{"compound": "WTaS4", "space_group": "P-3m1", "method": "PBE+D3(BJ)", "cell volume V [Å³]": 217.1, "number of atoms in the cell": 12, "volume per atom [Å³]": 18.10}
{"compound": "HgBe3S2Se2", "space_group": "Pmm2", "method": "GGA-PBEsol", "cell volume V [Å³]": 144.4, "number of atoms in the cell": 8}
{"compound": "LaBi2", "space_group": "Pnma", "method": "SevenNet-l3i5 (machine-learned potential)", "cell volume V (Z = 4) [Å³]": 387.8, "volume per atom [Å³]": 32.32}
{"compound": "B2Al5As4P3", "space_group": "R3m", "method": "GGA-PBEsol", "cell volume V (hexagonal axes) [Å³]": 808.0, "number of formula units Z": 3, "volume per atom [Å³]": 19.24}
{"compound": "BaSe3", "space_group": "P-421m", "method": "r²SCAN", "cell volume V [Å³]": 231.8, "number of atoms in the cell": 8}
{"compound": "Zr2Ir2Au", "space_group": "P4/mbm", "method": "r²SCAN", "cell volume V [Å³]": 183.2, "number of atoms in the cell": 10, "volume per atom [Å³]": 18.32}
{"compound": "Pr2MgGe3", "space_group": "Pnma", "method": "r²SCAN", "cell volume V (24 atoms) [Å³]": 584.9}
{"compound": "Sn6As2Se3S", "space_group": "C2/m", "method": "r²SCAN+rVV10", "cell volume V [Å³]": 601.2, "number of formula units Z": 2, "volume per atom [Å³]": 25.05}
{"compound": "B2 YCu", "method": "r²SCAN", "cell volume V (2 atoms) [Å³]": 41.54, "volume per atom [Å³]": 20.77}
{"compound": "cadmium difluoride", "space_group": "Pnma", "method": "TM", "cell volume V [Å³]": 143.5, "number of formula units Z": 4}
{"compound": "CaTaIr2Al", "space_group": "I-4m2", "method": "WC", "cell volume V [Å³]": 190.6, "number of atoms in the cell": 10}
{"compound": "Sc2NbGaC", "space_group": "P4/mmm", "method": "r²SCAN", "cell volume V [Å³]": 84.15, "number of formula units Z": 1}
{"compound": "TiNbC2", "space_group": "R-3m", "method": "PET-OMat-S (machine-learned potential)", "cell volume V (hexagonal axes, 12 atoms) [Å³]": 129.9, "volume per atom [Å³]": 10.82}
{"compound": "face-centered cubic elemental ruthenium", "method": "GGA-PBEsol", "cell volume V (4 atoms) [Å³]": 53.49}
{"compound": "TiAu5", "space_group": "Cmmm", "method": "HSE", "cell volume V (Z = 2) [Å³]": 208.7}
{"compound": "Cd6SSe4Te", "space_group": "P3m1", "method": "Stillinger-Weber (force field)", "cell volume V [Å³]": 337.7, "number of atoms in the cell": 12, "volume per atom [Å³]": 28.15}
{"compound": "Ag2ICl", "space_group": "P3m1", "method": "r²SCAN+rVV10", "cell volume V [Å³]": 120.6, "number of formula units Z": 1, "volume per atom [Å³]": 30.16}
{"compound": "B20 osmium monosilicide", "method": "PET-OMAD-S (machine-learned potential)", "cell volume V (8 atoms) [Å³]": 106.7}
{"compound": "Y4PdNi", "space_group": "C2/c", "method": "r²SCAN+rVV10", "cell volume V [Å³]": 604.5, "number of atoms in the cell": 24}
{"compound": "gallium bromide", "space_group": "P2_1/c", "method": "r²SCAN", "cell volume V (16 atoms) [Å³]": 558.9, "volume per atom [Å³]": 34.93}
{"compound": "TiSiOF6", "space_group": "P2_1", "method": "r²SCAN+rVV10", "cell volume V [Å³]": 446.4, "number of formula units Z": 4, "volume per atom [Å³]": 12.40}
{"compound": "La2N", "space_group": "P4/mmm", "method": "TM", "cell volume V (Z = 1) [Å³]": 71.51}
{"compound": "ordered W0.5Mo0.5N", "space_group": "P3m1", "method": "HSE", "cell volume V (4 atoms) [Å³]": 46.16, "volume per atom [Å³]": 11.54}
{"compound": "CuAgIrBr6", "space_group": "R3", "method": "rVV10", "cell volume V (hexagonal axes, Z = 3) [Å³]": 691.8, "volume per atom [Å³]": 25.62}